Compound, Space group, Case, Method, Remark, Result
MgCl2(0001) [P-3m1]/InSe(0001) [P-6m2], -, -, r2SCAN+rVV10 with HSE06 band edges, -, valence offset (film less substrate) -3.28 eV; conduction offset (film less substrate) 2.62 eV
DyOs2, P63/mmc, -, r2SCAN, -, resistivity times mean free path along worst axis 12.4 ×10⁻¹⁶ Ω m²
Sc2MnNi3, Cmmm, -, PBEsol+DMFT, -, largest lasting moment of a d shell in the paramagnet 3.427 μB; largest instantaneous moment of a d shell 3.595 μB
Br6SnTc, "C2/m, No. 12", -, r2SCAN+rVV10 shifted to the HSE06 gap, -, refractive index at 589 nm (at 42° from c) 0.85; refractive index at 589 nm (at 25° from a) 2.32; refractive index at 589 nm (along b) 2.55
Be13Er, "Fm-3c, No. 226", -, r2SCAN, -, absorption of a small sphere in water (400 to 700 nm) 15 μm²/μm³; absorption of a small sphere in water (700 to 1350 nm) 8.3 μm²/μm³
Ca8CdTl2, "C2/m, No. 12", -, r2SCAN, -, nearest neighbours (Ca–Tl) 3.17 Å; nearest neighbours (Ca–Cd) 3.30 Å
MnBe2, P63/mmc, -, r2SCAN, -, net magnetic moment 0.00 μB per atom
Ba3In2O6, "I4/mmm, No. 139", native O interstitial, r2SCAN with HSE06 band edges, further charges may be stable, transition level above valence band (-1/-2) 0.75 eV; transition level below conduction band (-1/-2) 1.35 eV
Ba4B11O20F, Cmc21, -, BLYP, -, formation energy -2.81 eV per atom
La6RhSe5, "C2/m, No. 12", -, r2SCAN+rVV10, -, wavelength (dip in reflectance) 570 nm; reflectance (dip in reflectance) 17 %
Ba2GaNbO6, Fm-3m, F on O's site, r2SCAN with HSE06 band edges, further charges may be stable, zero phonon line (hole capture at charge 0) 3.90 eV; relaxation energy (hole capture at charge 0) 0.93 eV; mean phonon energy (hole capture at charge 0) 78 meV; lower bound on the Huang Rhys factor (hole capture at charge 0) 12.0; classical barrier to nonradiative capture (hole capture at charge 0) 2.35 eV; emission peak if radiative (hole capture at charge 0) 2.96 eV
GeHfO3(11-20) surface, "R3m, No. 160", 8.6 Å film, HSE06, -, surface electron affinity 2.31 eV